We ran r2SCAN, harmonic on CrB-type scandium monosilicide (ScSi) and found that its band-edge frequency ratio f_upper/f_lower of the first phononic bandgap calculated with r2SCAN (1 if no gap exists) is 1, its vibrational zero-point energy at the r²SCAN level is 47.4 meV per atom and its DFT (r2SCAN) vibrational entropy at T = 298 K is 45.6 J/(mol K). When PbFCl-type gadolinium oxide chloride (GdOCl) is calculated with harmonic phonons (r2SCAN+rVV10, with PBEsol's Born charges), the band-edge frequency ratio f_upper/f_lower of the first phononic bandgap calculated with r2SCAN (1 if no gap exists) is 1.4, the vibrational zero-point energy at the r²SCAN level is 45.7 meV per atom, the DFT (r2SCAN) vibrational entropy at T = 298 K is 82.5 J/(mol K) and the constant-volume heat capacity at 298 K (r2SCAN, harmonic approximation) is 64.8 J/(mol K). When Ir2CaSi2 (Pnma) is calculated with r2SCAN, harmonic, the band-edge frequency ratio f_upper/f_lower of the first phononic bandgap calculated with r2SCAN (1 if no gap exists) is 1.23, the vibrational zero-point energy at the r²SCAN level is 40.6 meV per atom and the DFT (r2SCAN) vibrational entropy at T = 298 K is 149.0 J/(mol K). When Cu4Ho2As5 (I4/mmm) is calculated with r2SCAN+rVV10, harmonic, the band-edge frequency ratio f_upper/f_lower of the first phononic bandgap calculated with r2SCAN (1 if no gap exists) is 1, the vibrational zero-point energy at the r²SCAN level is 26.0 meV per atom and the DFT (r2SCAN) vibrational entropy at T = 298 K is 410 J/(mol K). We ran r2SCAN, harmonic on Ca2PbSnSi2O10 (P-1) and found that its band-edge frequency ratio f_upper/f_lower of the first phononic bandgap calculated with r2SCAN (1 if no gap exists) is 1.04, its vibrational zero-point energy at the r²SCAN level is 76.8 meV per atom and its DFT (r2SCAN) vibrational entropy at T = 298 K is 286 J/(mol K). We ran r2SCAN, harmonic on Sn2Hf3Al2Ga2O16 (C2/m) and found that its band-edge frequency ratio f_upper/f_lower of the first phononic bandgap calculated with r2SCAN (1 if no gap exists) is 1, its vibrational zero-point energy at the r²SCAN level is 72.6 meV per atom and its DFT (r2SCAN) vibrational entropy at T = 298 K is 435 J/(mol K). When CsSrI3 (Cmcm) is calculated with r2SCAN, harmonic, the band-edge frequency ratio f_upper/f_lower of the first phononic bandgap calculated with r2SCAN (1 if no gap exists) is 1, the vibrational zero-point energy at the r²SCAN level is 12.0 meV per atom and the DFT (r2SCAN) vibrational entropy at T = 298 K is 288.0 J/(mol K). Experimentally, WO2 (P21/c) has a standard entropy of 50.5 J/(mol K) (298 K). When tungsten(IV) oxide (WO2) (P21) is calculated with r2SCAN, harmonic, the band-edge frequency ratio f_upper/f_lower of the first phononic bandgap calculated with r2SCAN (1 if no gap exists) is 1.04, the vibrational zero-point energy at the r²SCAN level is 76.0 meV per atom and the DFT (r2SCAN) vibrational entropy at T = 298 K is 48.3 J/(mol K). We ran harmonic phonons (r2SCAN+rVV10, with PBEsol+U's Born charges) on NpBi6O12 (R-3) and found that its band-edge frequency ratio f_upper/f_lower of the first phononic bandgap calculated with r2SCAN (1 if no gap exists) is 1.03, its vibrational zero-point energy at the r²SCAN level is 47.9 meV per atom, its DFT (r2SCAN) vibrational entropy at T = 298 K is 532 J/(mol K) and its constant-volume heat capacity at 298 K (r2SCAN, harmonic approximation) is 405 J/(mol K). When ordered SiTe0.5S1.5 (C2) is calculated with r2SCAN+rVV10, harmonic, the band-edge frequency ratio f_upper/f_lower of the first phononic bandgap calculated with r2SCAN (1 if no gap exists) is 1.14, the vibrational zero-point energy at the r²SCAN level is 49.9 meV per atom and the DFT (r2SCAN) vibrational entropy at T = 298 K is 81.0 J/(mol K). When Ca8Mg8(NO4)(AsO4)7F8 (C2) is calculated with r2SCAN, harmonic, the band-edge frequency ratio f_upper/f_lower of the first phononic bandgap calculated with r2SCAN (1 if no gap exists) is 1.01, the vibrational zero-point energy at the r²SCAN level is 72.4 meV per atom and the DFT (r2SCAN) vibrational entropy at T = 298 K is 1190 J/(mol K). We ran r2SCAN+rVV10, harmonic on Be4GeTe5 (P3m1) and found that its band-edge frequency ratio f_upper/f_lower of the first phononic bandgap calculated with r2SCAN (1 if no gap exists) is 1.85, its vibrational zero-point energy at the r²SCAN level is 45.1 meV per atom and its DFT (r2SCAN) vibrational entropy at T = 298 K is 302 J/(mol K). When Rh7Y4Ge6 (Im-3m) is calculated with r2SCAN, harmonic, the band-edge frequency ratio f_upper/f_lower of the first phononic bandgap calculated with r2SCAN (1 if no gap exists) is 1, the vibrational zero-point energy at the r²SCAN level is 30.4 meV per atom and the DFT (r2SCAN) vibrational entropy at T = 298 K is 563 J/(mol K). When La4ThN5 (I4/m) is calculated with r2SCAN, harmonic, the band-edge frequency ratio f_upper/f_lower of the first phononic bandgap calculated with r2SCAN (1 if no gap exists) is 1, the vibrational zero-point energy at the r²SCAN level is 37.9 meV per atom and the DFT (r2SCAN) vibrational entropy at T = 298 K is 300 J/(mol K). Experimentally, AlAs (F-43m) has a standard entropy of 60.25 J/(mol K) (298.15 K). When B3 aluminium arsenide (AlAs) is calculated with r2SCAN, harmonic, the band-edge frequency ratio f_upper/f_lower of the first phononic bandgap calculated with r2SCAN (1 if no gap exists) is 1.51, the vibrational zero-point energy at the r²SCAN level is 44.6 meV per atom and the DFT (r2SCAN) vibrational entropy at T = 298 K is 53.0 J/(mol K). When GaY3O6 (Cmc21) is calculated with r2SCAN, harmonic, the band-edge frequency ratio f_upper/f_lower of the first phononic bandgap calculated with r2SCAN (1 if no gap exists) is 1.07, the vibrational zero-point energy at the r²SCAN level is 62.8 meV per atom and the DFT (r2SCAN) vibrational entropy at T = 298 K is 195 J/(mol K). We ran r2SCAN, harmonic on Mg3CaSi4O12 (C2) and found that its band-edge frequency ratio f_upper/f_lower of the first phononic bandgap calculated with r2SCAN (1 if no gap exists) is 1.03, its vibrational zero-point energy at the r²SCAN level is 90.9 meV per atom and its DFT (r2SCAN) vibrational entropy at T = 298 K is 278 J/(mol K). We ran r2SCAN, harmonic on MgBeSi2N4 (Pmn21) and found that its band-edge frequency ratio f_upper/f_lower of the first phononic bandgap calculated with r2SCAN (1 if no gap exists) is 1, its vibrational zero-point energy at the r²SCAN level is 107.3 meV per atom and its DFT (r2SCAN) vibrational entropy at T = 298 K is 71.2 J/(mol K). We ran r2SCAN, harmonic on ordered Sr0.5Ca0.5N (C2/m) and found that its band-edge frequency ratio f_upper/f_lower of the first phononic bandgap calculated with r2SCAN (1 if no gap exists) is 3.09, its vibrational zero-point energy at the r²SCAN level is 53.8 meV per atom and its DFT (r2SCAN) vibrational entropy at T = 298 K is 50.0 J/(mol K). We ran r2SCAN, harmonic on chalcopyrite-type CuPN2 (element: Cu) and found that its band-edge frequency ratio f_upper/f_lower of the first phononic bandgap calculated with r2SCAN (1 if no gap exists) is 1.05, its vibrational zero-point energy at the r²SCAN level is 91.8 meV per atom, its DFT (r2SCAN) vibrational entropy at T = 298 K is 64.0 J/(mol K), its centroid of the Cu-projected phonon DOS calculated with r2SCAN is 129 1/cm, its r²SCAN average force constant of copper is 73 N/m and its one-dimensional root-mean-square displacement of copper at 0 K from r2SCAN is 0.047 Å. We ran r2SCAN, harmonic on Ir8Ta5Ti3Li3Si8 (Amm2) and found that its band-edge frequency ratio f_upper/f_lower of the first phononic bandgap calculated with r2SCAN (1 if no gap exists) is 1.19, its vibrational zero-point energy at the r²SCAN level is 45.2 meV per atom and its DFT (r2SCAN) vibrational entropy at T = 298 K is 691 J/(mol K). When Sn3La6O2 (I4/mmm) is calculated with r2SCAN, harmonic, the band-edge frequency ratio f_upper/f_lower of the first phononic bandgap calculated with r2SCAN (1 if no gap exists) is 1.41, the vibrational zero-point energy at the r²SCAN level is 24.2 meV per atom and the DFT (r2SCAN) vibrational entropy at T = 298 K is 452 J/(mol K). We ran r2SCAN, harmonic on ScVCoB6 (Pbam) and found that its band-edge frequency ratio f_upper/f_lower of the first phononic bandgap calculated with r2SCAN (1 if no gap exists) is 1.08, its vibrational zero-point energy at the r²SCAN level is 96.7 meV per atom and its DFT (r2SCAN) vibrational entropy at T = 298 K is 99.9 J/(mol K). When Bi4(P2Se6)3 (P21/c) is calculated with r2SCAN+rVV10, harmonic, the band-edge frequency ratio f_upper/f_lower of the first phononic bandgap calculated with r2SCAN (1 if no gap exists) is 1.16, the vibrational zero-point energy at the r²SCAN level is 32.3 meV per atom and the DFT (r2SCAN) vibrational entropy at T = 298 K is 1075 J/(mol K).